First-principles data

* lanthanum chromium nickel oxide La₂CrNiO₆ [R3̄, no. 148]: DFT-PBEsol unit cell volume (hexagonal axes, 30 atoms) 340.8 Å³
* copper tantalum fluoride Cu₂TaF₈ [P3̄m1, no. 164]: DFT-r2SCAN unit cell volume 144.5 Å³, number of atoms in the cell 11, volume per atom 13.14 Å³
* intermetallic SrMg₃Ga [P2₁/m, no. 11]: DFT-r2SCAN unit cell volume 263.4 Å³, number of atoms in the cell 10, volume per atom 26.34 Å³
* BaSrMg2Ta2N6 [P2/c]: DFT-r2SCAN unit cell volume 341.3 Å³, number of atoms in the cell 24
* intermetallic YCd₃ [Fm3̄m, no. 225]: DFT-PBE unit cell volume 372.5 Å³, number of formula units Z 4
* intermetallic CaCu₄In [F4̄3m, no. 216]: DFT-r2SCAN unit cell volume 371.0 Å³, number of formula units Z 4, volume per atom 15.46 Å³
* bismuth magnesium vanadium oxide BiMg₂VO₆ [Cmcm, no. 63]: DFT-r2SCAN unit cell volume 530.4 Å³, number of formula units Z 4, volume per atom 13.26 Å³
* Cu4Ag4Al [Cm]: HSE12 unit cell volume (18 atoms) 268.5 Å³